Computed values

crystal  space group  functional  remark  result
GaScMgO4  P2/c  r2SCAN+U  -  total magnetic moment 0.00 μB per formula unit
NbCuF6  R-3  r2SCAN+rVV10  -  net moment per formula unit 0.00 μB
AcBiOTe2  P4/nmm  optB86b-vdW  -  magnetic moment 0.00 μB per formula unit
BiNiO5As  P-1  HSE06  -  magnetic moment 0.00 μB/formula unit
Pt5HfP  P4/mmm  r2SCAN  -  net magnetic moment per formula unit 0.00 μB
MgXe2F16As2  Pbam  r2SCAN+rVV10  -  magnetic moment 0.00 μB per formula unit
AgCNi3  Pm-3m  PBEsol  another spin order may be lower  magnetic moment 0.50 μB per formula unit
RuBaF6  R-3m  r2SCAN  other calculations of this phase find no net moment  total spin moment per formula unit 2.0 μB
LaNaGe2  Cmcm  PBE  -  net moment 0.00 μB/formula unit
Ga2MnO4  I-4  PBEsol  other calculations of this phase find no net moment  net moment per formula unit 5.00 μB
Pb3Zr5N  P63/mcm  r2SCAN  -  magnetic moment 0.00 μB/formula unit
CuGd2KS4  Cmcm  r2SCAN  -  net moment 0.00 μB per formula unit
CoI2  P-3m1  r2SCAN+rVV10  other calculations of this phase find no net moment  magnetic moment 2.73 μB per formula unit
In11Y12SbS36  Pm  HSE06+D3  -  magnetic moment 0.00 μB/formula unit
GaLi3As2  Pn-3m  r2SCAN  -  magnetic moment 0.00 μB per formula unit
AlZrOs2  Fm-3m  PBE  -  net magnetic moment 0.00 μB/formula unit
RhBa3As3  Pnma  r2SCAN  -  magnetic moment per formula unit 0.00 μB
rhombohedral Cr2S3  R-3  r2SCAN  the magnetic order is undecided  net magnetic moment 0.00 μB/formula unit
CeLiCsCl5  C2/c  r2SCAN+U  -  total magnetic moment 0.00 μB/formula unit
AlVB2O6  R-3  r2SCAN+U  the magnetic order is undecided  total magnetic moment 2.0 μB/formula unit
AlRuTi2  Fm-3m  PBEsol  -  magnetic moment per formula unit 0.00 μB
HfPbS3  Pnma  r2SCAN+rVV10  -  total spin moment 0.00 μB per formula unit
LiSi8  Amm2  r2SCAN  -  net moment per formula unit 0.00 μB
MnIr2Al3  P4/mmm  r2SCAN  other calculations of this phase find no net moment  magnetic moment 2.75 μB/formula unit